First-principles data

Within DFT-PBEsol, Mg2AuGaSe4 in I-42m is found to have a cell volume of 402.9 Å³ and a number of atoms in the cell of 16. Within DFT-HSE06, LiMgAsO4 in Pnma is found to have a volume of the conventional unit cell of 303.5 Å³, a number of formula units Z of 4 and a volume per atom of 10.84 Å³. Within DFT-r2SCAN, Zn3Al in Pm-3m is found to have a unit cell volume of 59.48 Å³, a number of formula units Z of 1 and a volume per atom of 14.87 Å³. downeyite (selenious anhydride) was studied in SCAN+rVV10, where its volume of the conventional unit cell (Z = 8) equals 345.1 Å³. Within r2SCANh, lithium calcium aluminium fluoride (LiCaAlF6) in P312 is found to have a unit-cell volume (9 atoms) of 103.3 Å³ and a volume per atom of 11.48 Å³. Mn9Fe in P4/mmm was studied in DFT-r2SCAN, where its unit cell volume (10 atoms) equals 142.3 Å³. Zr4TiIn in P4/mmm was studied in r2SCAN+SOC, where its conventional cell volume (6 atoms) equals 132.0 Å³. dodecacalcium hepta-aluminate (Ca12Al14O33) in I-4 was studied in DFT-r2SCAN, where its cell volume V equals 1715 Å³, its number of formula units Z equals 2 and its volume per atom equals 14.53 Å³.